Formula  Symmetry  Theory  Remark  Result
KBi3O4Cl2  Amm2  hybrid DFT (HSE06)  -  unit cell volume 397.4 Å³; number of atoms in the cell 20
laffittite (AgHgAsS3)  -  SevenNet-0 (machine-learned potential)  -  cell volume (Z = 4) 575.8 Å³
NbCuRhAl  P4mm  OFR2  -  volume of the conventional unit cell (4 atoms) 55.99 Å³
Ba2PtCu  Amm2  DFT-PBEsol  -  volume of the unit cell (Z = 2) 232.3 Å³
LiYS2  P-3m1  WC  -  cell volume V 80.17 Å³; number of atoms in the cell 4
Hg3Bi2I2  P-1  HSE06+D3(BJ)  -  unit cell volume (Z = 1) 252.9 Å³; volume per atom 36.12 Å³
Hf4Zn2In5  P2/m  hybrid DFT (HSE06)  -  unit cell volume 226.4 Å³; number of atoms in the cell 11
MnTe  Fm-3m  DFT-PBEsol  not the ground state  cell volume V (8 atoms) 173.6 Å³
ScMg2Au2  Pmmn  DFT (r2SCAN)  -  unit-cell volume (Z = 2) 208.3 Å³
InGa2N3  Cmc21  r²SCAN+D3(BJ)  -  unit cell volume 300.0 Å³; number of formula units Z 4; volume per atom 12.50 Å³
Sm2MnRhO6  P21/c  hybrid DFT (HSE06)  -  unit cell volume (Z = 2) 232.6 Å³
HfTi3C4  Pmmm  PET-MAD-S 1.6 (machine-learned potential)  -  unit cell volume 93.48 Å³; number of formula units Z 1; volume per atom 11.69 Å³
Ag2FeCl4  I-42m  r²SCAN+U+rVV10  -  volume of the unit cell (14 atoms) 354.2 Å³; volume per atom 25.30 Å³
Ba3Sc4O9  R-3  vdW-DF-C09  -  conventional cell volume (hexagonal axes, 48 atoms) 680.0 Å³
Ac4CdP4Te  P3m1  DFT (r2SCAN)  -  volume of the unit cell 318.6 Å³; number of formula units Z 1
WMoS4  P-6m2  MACE-MPA-0+D3(BJ) (machine-learned potential)  -  volume of the unit cell 107.2 Å³; number of formula units Z 1